Computed values

We ran derived from the filling of voids (a learned potential's choice of filling) on monoclinic Ca2Mn3O8 (C2/m, #12) and found that its capacity on filling it with Li is 71 mAh/g. We ran derived from the filling of voids (a learned potential's choice of filling) on monoclinic NiVF8 (Pc, #7) (element: Li) and found that its capacity on filling it with Li is 100 mAh/g.